Task: estimate the r2SCAN+rVV10 result for PtAu2Bi6 in P-31m.
Answer: real permittivity ε′ at 633 nm -16 and imaginary dielectric function ε_2(633 nm) 23

Task: estimate the r2SCAN+rVV10 result for HgSn3SbP in P21/m.
Answer: real permittivity ε′ at 633 nm -6.9 and imaginary dielectric function ε_2(633 nm) 35

Task: estimate the r²SCAN result for Ca2Au4ZnAl3 in P-4m2.
Answer: real permittivity ε′ at 633 nm -15 and imaginary dielectric function ε_2(633 nm) 14

Task: estimate the r²SCAN result for Pt2Zn3Sn2 in P63/mmc.
Answer: real permittivity ε′ at 633 nm -4.1 and imaginary dielectric function ε_2(633 nm) 21

Q: What does r²SCAN give for La2MgIr2 in P4/mbm?
A: The real permittivity ε′ at 633 nm is 0.47 and the imaginary dielectric function ε_2(633 nm) is 28.

Q: What does r²SCAN give for Mg2TiRh4Ga in P4/mmm?
A: The real permittivity ε′ at 633 nm is 4.2 and the imaginary dielectric function ε_2(633 nm) is 20.

Task: estimate the r2SCAN+rVV10 result for Tl5SbSe6 in C2/m.
Answer: real permittivity ε′ at 633 nm 15 and imaginary dielectric function ε_2(633 nm) 16

Task: estimate the r²SCAN result for Pd2PtGe in P4/mmm.
Answer: real permittivity ε′ at 633 nm 12 and imaginary dielectric function ε_2(633 nm) 52

Q: What does r²SCAN give for Mg2Ga in P-62c?
A: The real permittivity ε′ at 633 nm is -21 and the imaginary dielectric function ε_2(633 nm) is 46.

Q: What does r2SCAN+rVV10 give for NbNi2TeSe2 in P21/m?
A: The real permittivity ε′ at 633 nm is 11 and the imaginary dielectric function ε_2(633 nm) is 14.

Q: What does r²SCAN give for Zr2Ga3Al3 in Pmmm?
A: The real permittivity ε′ at 633 nm is -2.4 and the imaginary dielectric function ε_2(633 nm) is 14.

Task: estimate the r²SCAN result for HoNiSb2 in P4/nmm.
Answer: real permittivity ε′ at 633 nm -2.4 and imaginary dielectric function ε_2(633 nm) 8.7